Calculated properties

SiGeS2Se2 [C2/m] was studied in r²SCAN+D3(BJ), where its N(E) within ~0.4 eV of E_F equals 0.146 states/eV per atom and its highest phonon frequency at q = 0 for the cell used in the calculation equals 530.7 cm^-1. TbYCuInC [Pmm2] (2 + 2 superlattice) was studied in GGA-PBEsol, where its N(E) within ~0.4 eV of E_F equals 1.834 states/eV per atom, its spin polarization near E_F equals -61.55 % and its largest on-site spin moment equals 5.894 μB. Al(Ag)× in Al2AgTi [I-4m2] (36 atoms per supercell) was studied in r²SCAN+SOC, where its N(E) within ~0.4 eV of E_F equals 0.722 states/eV per atom. Within vdW-DF-cx, a neutral Sr interstitial in SrNi2Ge [P63/mmc] (32-atom cell) is found to have a N(E) within ~0.4 eV of E_F of 0.659 states/eV per atom. Within SG4, V(Ca)× (next to 12 Al and 4 Ca) in Al8Ca3Ba [P3m1] (36 atoms per supercell) is found to have a N(E) within ~0.4 eV of E_F of 0.513 states/eV per atom. GaYGe [P2/c] ((2+2) SL) was studied in vdW-DF-C09, where its N(E) within ~0.4 eV of E_F equals 0.386 states/eV per atom. Sb(Bi) in Bi2Mn2Ba [I4/mmm] (substitution level 1/10) was studied in r²SCAN+rVV10 (remark: not the ground state), where its N(E) within ~0.4 eV of E_F equals 0.536 states/eV per atom, its spin polarization near E_F equals -43.25 %, its net spin magnetisation per cell equals 47.05 μB and its largest on-site spin moment equals 4.514 μB. Within r²SCAN+rVV10, Cu8WCr [P2/m] is found to have a N(E) within ~0.4 eV of E_F of 0.508 states/eV per atom. Within GGA-PBEsol, AlNiRuCo [P4/nmm] ((1+1) SL) is found to have a N(E) within ~0.4 eV of E_F of 1.178 states/eV per atom, a spin polarization near E_F of -18.46 % and a largest on-site spin moment of 1.060 μB. Lu(Ru) in RuO2 [Pa-3] (substitution level 1/8) was studied in rev-vdW-DF2, where its N(E) within ~0.4 eV of E_F equals 0.621 states/eV per atom. N(i)× in NbZrHf2N4 [I-4m2] (32 atoms per supercell) was studied in GGA-PBEsol, where its N(E) within ~0.4 eV of E_F equals 0.335 states/eV per atom. Within DFT-LDA, AlSc [P2_1/m] is found to have a N(E) within ~0.4 eV of E_F of 1.012 states/eV per atom. Within HSE06 hybrid DFT, Ni8Pd2CoMn [P-1] is found to have a N(E) within ~0.4 eV of E_F of 0.247 states/eV per atom, a spin polarization near E_F of -17.00 % and a largest on-site spin moment of 3.961 μB. CaCuAuSn2 [P2/c] (2 + 2 superlattice) was studied in optPBE-vdW, where its N(E) within ~0.4 eV of E_F equals 0.393 states/eV per atom. V(Sc)× (11-fold site) in Pd2Sc5As [Fmmm] (32 atoms per supercell) was studied in HSE06 hybrid DFT, where its N(E) within ~0.4 eV of E_F equals 0.602 states/eV per atom. TaLu6O12 [R-3] was studied in GGA-PBEsol, where its N(E) within ~0.4 eV of E_F equals 0.486 states/eV per atom. RuIr3Rh4Mn4Si4 [P-43m] was studied in HSE06 hybrid DFT, where its N(E) within ~0.4 eV of E_F equals 0.116 states/eV per atom, its spin polarization near E_F equals 74.88 % and its largest on-site spin moment equals 4.065 μB. Within GGA-PBEsol, RhCrV2Ta2 [P-1] is found to have a N(E) within ~0.4 eV of E_F of 0.800 states/eV per atom and a ΔE relative to the Amm2 configuration of 24.83 meV atom⁻¹. Pb(Ti) in cubic Al3Ti (25% Pb substitution) was studied in HSE06 hybrid DFT, where its N(E) within ~0.4 eV of E_F equals 0.376 states/eV per atom. Within r2SCAN meta-GGA, RhCoBaP2 [I-4m2] is found to have a N(E) within ~0.4 eV of E_F of 0.708 states/eV per atom. Zr2TiCo6Sn3 [Immm] was studied in r2SCAN meta-GGA, where its N(E) within ~0.4 eV of E_F equals 0.270 states/eV per atom, its spin polarization near E_F equals 51.19 % and its largest on-site spin moment equals 1.253 μB. Within optB88-vdW, Sn(Nb) in NbTa4TiC6 [Pmm2] (substitution level 1/4) is found to have a N(E) within ~0.4 eV of E_F of 0.319 states/eV per atom. Ti2Zr3S4Se6 [P3m1] was studied in DFT-LDA, where its N(E) within ~0.4 eV of E_F equals 0.324 states/eV per atom. Within r2SCAN meta-GGA, Nb(Ta) (next to 8 Ta) in MoTa7 [C2/m] (substitution level 1/28) is found to have a N(E) within ~0.4 eV of E_F of 1.168 states/eV per atom.